Calculated properties

Compound; Space group; Theory; Result
hexagonal Y-Ru-Al compound YRu3Al2; P6/mmm, no. 191; MACE-MPA-0 (machine-learned potential); cell volume (Z = 1) 100.9 Å³
rhombohedral barium palladium gallium arsenide Ba2Pd6GaAs; R-3m, no. 166; PBEsol; "unit-cell volume (hexagonal axes) 639.6 Å³; number of atoms in the cell 30; volume per atom 21.32 Å³"
tetragonal GeAlAsSe; P4/mmm, no. 123; PET-OMat-S (machine-learned potential); "volume of the unit cell 81.49 Å³; number of atoms in the cell 4"
orthorhombic NiAsTe; Pmn2_1, no. 31; PBEsol; "unit cell volume 113.2 Å³; number of atoms in the cell 6"
EuMg5; P6/mmm; r2SCAN; "volume of the conventional unit cell (6 atoms) 162.0 Å³; volume per atom 26.99 Å³"
LuZrTi2P2; I4mm; optB88-vdW; "volume of the conventional unit cell 205.6 Å³; number of formula units Z 2"
rhombohedral cesium neodymium telluride CsNdTe2; R-3m, no. 166; r²SCAN+rVV10; "cell volume V (hexagonal axes) 493.3 Å³; number of formula units Z 3; volume per atom 41.11 Å³"
orthorhombic Zn4S3Se; Pmn2_1, no. 31; r2SCAN; "cell volume 325.4 Å³; number of formula units Z 2"
cubic Li2O (lithia); Fm-3m, no. 225; optB88-vdW; "unit cell volume 98.75 Å³; number of formula units Z 4; volume per atom 8.229 Å³"
monoclinic silver beryllium aluminum telluride AgBeAlTe3; Cc, no. 9; HSE06; volume of the unit cell (24 atoms) 664.3 Å³
trigonal Pt-Ga-Sn compound Pt2Ga2Sn; P-3m1, no. 164; SG4; "cell volume V 89.55 Å³; number of atoms in the cell 5"
Ta3Co4Cu; Pmmm; MACE-MPA-0 (machine-learned potential); cell volume V (Z = 1) 106.5 Å³
CsNaTiO3; Cmcm; r2SCAN; unit cell volume (24 atoms) 378.7 Å³
hexagonal zinc zirconium nitride ZnZrN2; P6_3/mmc, no. 194; r2SCAN; unit-cell volume (Z = 2) 112.7 Å³
cubic magnesium zinc telluride Mg3ZnTe4; P-43m, no. 215; r2SCAN; conventional cell volume (8 atoms) 259.4 Å³
hexagonal tantalum titanium silicide Ta2Ti3Si; P6_3/mmc, no. 194; PBEsol; cell volume V (Z = 2) 190.8 Å³
Cu2GeTeSe2; Imm2; r²SCAN+rVV10; "cell volume V 274.1 Å³; number of atoms in the cell 12; volume per atom 22.84 Å³"
tetragonal Ca-Pd-Ga compound Ca5Pd2Ga; I4/mcm, no. 140; r2SCAN; "cell volume (32 atoms) 866.2 Å³; volume per atom 27.07 Å³"
trigonal gallium molybdenum selenide Ga3Mo4Se11; P321, no. 150; HSEsol; "cell volume 819.0 Å³; number of atoms in the cell 36; volume per atom 22.75 Å³"
NaGeVO4; Pnma; PBE+U; "volume of the conventional unit cell 335.2 Å³; number of atoms in the cell 28"
tetragonal CuGeO2; P4/nmm, no. 129; rev-vdW-DF2; cell volume (8 atoms) 107.1 Å³
trigonal gadolinium yttrium phosphide Gd2Y3P4; P-3m1, no. 164; r²SCAN+rVV10; "volume of the conventional unit cell 439.4 Å³; number of atoms in the cell 18; volume per atom 24.41 Å³"
triclinic scandium hafnium oxide Sc4Hf3O12; P-1, no. 2; r2SCAN; "unit-cell volume 220.2 Å³; number of atoms in the cell 19"
NaP3; R-3m; PBEsol; "unit-cell volume (hexagonal axes, Z = 3) 365.2 Å³; volume per atom 30.43 Å³"
tetragonal PTO; -; r2SCAN; "unit cell volume (5 atoms) 65.20 Å³; volume per atom 13.04 Å³"
tetragonal Zn2Cd2SeTe3; P-4m2, no. 115; r2SCAN; "unit cell volume 241.3 Å³; number of atoms in the cell 8; volume per atom 30.16 Å³"
triclinic SnCoAs6O18; P1, no. 1; PBE+U; "conventional cell volume 437.8 Å³; number of formula units Z 1; volume per atom 16.84 Å³"
triclinic sodium lithium lead chloride NaLi6Pb8Cl24; P-1, no. 2; HSEsol; "unit cell volume 2005 Å³; number of formula units Z 2"
cubic Mg-Au-Ga compound MgAu2Ga; Fm-3m, no. 225; LAK; "volume of the unit cell 287.4 Å³; number of formula units Z 4; volume per atom 17.96 Å³"
LiCo6Si4P2; P6/mmm; PBE; "volume of the unit cell 150.4 Å³; number of formula units Z 1; volume per atom 11.57 Å³"
CsCl-type iron monosilicide; -; PBEsol; unit-cell volume (2 atoms) 20.41 Å³
orthorhombic zinc gallium tin antimonide ZnGaSnSb3; Imm2, no. 44; r2SCAN; volume of the conventional unit cell (Z = 2) 368.5 Å³